With r2SCAN+rVV10 with HSE06 band edges, we obtain for N_Se in SiSe₂ (space group I4̄2d) (under the most favorable growth conditions for the defect) (remark: further charges may be stable) a formation energy (charge 0, Fermi level at VBM) of 2.54 eV and a formation energy (charge -1, Fermi level at VBM) of 3.10 eV.

With r2SCAN with HSE06 band edges, we obtain for B_Be in Na₂BeB₂O₅ (space group C2/c) (under the most favorable growth conditions for the defect) a formation energy (charge +1, Fermi level at VBM) of -3.76 eV, a formation energy (charge 0, Fermi level at VBM) of 1.42 eV and a formation energy (charge -1, Fermi level at VBM) of 8.16 eV.